Simulation summary

Within vdW-DF-cx, NbIrCoCu (F-43m, cubic) is found to have a volume of the unit cell (Z = 4) of 215.1 Å³.
Within r2SCAN+rVV10, Cu₂Ni₃S₄ (R3m, rhombohedral) is found to have a unit cell volume (hexagonal axes, 54 atoms) of 772.7 Å³.
Within DFT (PBE), FePd₂Cu (I4/mmm, tetragonal) is found to have a volume of the conventional unit cell of 110.7 Å³ and a number of formula units Z of 2.
MnFe₂Pt₉ (P4/mmm, tetragonal) was studied in DFT (r2SCAN), where its unit cell volume equals 177.5 Å³ and its number of formula units Z equals 1.
LiTl₂AuTe₂ (Ibam, orthorhombic) was studied in r2SCAN+rVV10, where its unit cell volume equals 675.4 Å³ and its number of formula units Z equals 4.
Ge₃Se₂ (P-3m1, trigonal) was studied in r2SCAN+rVV10, where its unit cell volume (5 atoms) equals 123.5 Å³.
Ru was studied in DFT (r2SCAN), where its volume of the unit cell (2 atoms) equals 26.98 Å³.
Cu₆GaAl₃ (P2₁/m, monoclinic) was studied in DFT (r2SCAN), where its conventional cell volume equals 252.8 Å³, its number of formula units Z equals 2 and its volume per atom equals 12.64 Å³.
NbPdSi (Pnma, orthorhombic) was studied in PET-OMAD-S (machine-learned potential), where its volume of the conventional unit cell (12 atoms) equals 177.4 Å³ and its volume per atom equals 14.79 Å³.
Within DFT (r2SCAN), CsNaCa₂Bi₂ (P-3m1, trigonal) is found to have a conventional cell volume (6 atoms) of 241.3 Å³ and a volume per atom of 40.21 Å³.
Within rigid-ion Morse (force field), TiSiO4 (I-4) is found to have a volume of the unit cell (12 atoms) of 240.2 Å³.
Within PBE+D3(BJ), SbScSe₂Te (R3m, rhombohedral) is found to have a unit cell volume (hexagonal axes) of 393.3 Å³ and a number of formula units Z of 3.